Formula; Space group; Functional; Energy above hull [meV/atom]; Cohesive energy [eV/atom]; States at Fermi level [per eV per atom]; Unenhanced Sommerfeld coefficient [mJ/(mol K²)]; Density [g/cm³]; Formation energy with spin-orbit coupling [eV/atom]
nickel gold sulfide NiAuS₂; No. 194; DFT (r2SCAN); 0.0; 3.84; 0.38; 3.56; 7.56; -0.335